{"compound": "Sc₃Sb₂", "space_group": "R3̄m", "method": "HSE06", "conventional cell volume (hexagonal axes) [Å³]": 772.2, "number of atoms in the cell": 30}
{"compound": "orthorhombic calcium metatantalate", "method": "HSEsol", "unit cell volume [Å³]": 437.0, "number of atoms in the cell": 36, "volume per atom [Å³]": 12.14}
{"compound": "Mg6In2N", "space_group": "P4/mmm", "method": "r²SCAN", "volume of the unit cell (Z = 1) [Å³]": 170.5}
{"compound": "vanadium aluminium carbide", "space_group": "R3̄m", "method": "PBEsol", "unit cell volume (hexagonal axes, Z = 3) [Å³]": 143.1}
{"compound": "Ir₁₂Ni₃Ru", "space_group": "Immm", "method": "PET-OMat-S (machine-learned potential)", "cell volume [Å³]": 443.5, "number of atoms in the cell": 32}
{"compound": "TaOsSb", "space_group": "F-43m", "method": "PBEsol", "unit cell volume [Å³]": 234.4, "number of formula units Z": 4, "volume per atom [Å³]": 19.54}
{"compound": "anatase titania", "method": "r²SCAN+U", "volume of the unit cell [Å³]": 137.6, "number of formula units Z": 4, "volume per atom [Å³]": 11.47}
{"compound": "MgCdSe₂", "space_group": "P1", "method": "r²SCAN", "unit cell volume [Å³]": 214.4, "number of atoms in the cell": 8}